NaInSe2 (space group R-3m), +3.6% biaxial strain in the (0001) plane
functional: HSE06@PBE
computed smallest direct gap: 1.735 eV

zinc magnesium nitride (ZnMg2N2) (space group P-3m1)
functional: HSE06
computed smallest direct gap: 1.956 eV